DFT results

According to r²SCAN, KV5S8 [Cm, #8] has a shear modulus of elasticity of 41.4 GPa, an E-modulus of 102 GPa, a lateral contraction ratio ν of 0.24, a calculated density of 3.57 g cm⁻³, a K of 63.6 GPa and a universal elastic anisotropy index of 0.34.
At the r²SCAN level, Mg2ZnN2 [I4/mmm, #139] shows a theoretical bandgap of 0.7 eV.
At the r²SCAN level, the SiGe (001)/Sc3Si5 interface shows an interfacial energy σ of 1.11 J/m².
At the r²SCAN level, GaAl2As2Sb [Imm2, #44] (biaxially strained by +1.2% in the (010) plane) shows an a of 4.177 Å, a unit cell dimension b of 12.30 Å, a c-axis length of 5.897 Å, a calculated density of 4.332 g cm⁻³, an average nearest-neighbor distance of 2.498 Å and a shortest bond length from Al to its first coordination sphere of 2.470 Å.
At the r2SCAN+rVV10 level, Li2PbGeBr6 [R3, #146] shows a number of electrons in occupied 6s states per Pb atom of 2.0, a DOS-weighted average of E − E_VBM over occupied Pb 6s states of -6.75 eV, a number of electrons in occupied 6p states per Pb atom of 1.4, a number of electrons in occupied 4s states per Ge atom of 1.9, a DOS-weighted average of E − E_VBM over occupied Ge 4s states of -6.01 eV and a number of electrons in occupied 4p states per Ge atom of 1.6.
According to r2SCAN+rVV10 and r2SCAN, YInSe2 [R3m, #160] (remark: signs depend on the cell's orientation) has a piezoelectric strain tensor component d15 of 15.4 pC/N, a piezoelectric strain tensor component d22 of -6.2 pC/N, a piezoelectric strain tensor component d31 of 6.7 pC/N and a piezoelectric strain tensor component d33 of 2.1 pC/N.
According to PET-OMat-S+D3(BJ) (machine-learned potential), aluminium vanadate [F-43m, #216] has a volume of 22 Å3/atom.
At the r2SCAN with HSE06 band edges level, magnesium substituting for lanthanum in lanthanum oxytelluride [I4/mmm, #139] (in the growth environment that most promotes this defect) shows an E_form at the VBM (q = 0) of 1.97 eV and an E_form at the VBM (q = -1) of 1.98 eV.